Calculated properties

| formula | space group | system | method | volume per atom [A^3/atom] |
|---|---|---|---|---|
| La8Pd5Au | I-4 | - | r2SCAN | 28.1 |
| Sc2Pt2Al | Immm | - | PET-OMat-S (machine-learned potential) | 18.5 |
| La2Fe2SiGe3 | Pm | - | r2SCAN | 18.8 |
| Cu3Sb2 | P3 | NM calculation | r2SCAN+rVV10 | 18.9 |
| Ti2FeRu | P4/mmm | - | r2SCAN | 13.7 |
| Zn6Ga8Al | P-31m | - | r2SCAN | 17.7 |
| BiNi2SbO6 | R3 | - | r2SCAN+U | 11.9 |
| Sc4RhAgGa2 | R-3m | - | r2SCAN | 18.5 |
| K6SrSi4O12 | C2/m | - | PBEsol | 16.3 |
| Au2AgIn | I-4m2 | - | PBEsol | 17.8 |
| Ba4Re2O9(BO3) | Cm | - | r2SCAN | 14.4 |
| InSeCl | Pmmn | - | HSE06+D3 | 24.9 |